Computed values

1. triclinic Bi₃B₇O₁₂ (space group P1̄): r2SCAN shifted to the HSE06 gap principal refractive index at 589 nm (32° from a) 2.11, refractive index at 589 nm at 48° to the c axis 2.70, principal refractive index at 589 nm (9° from b) 5.00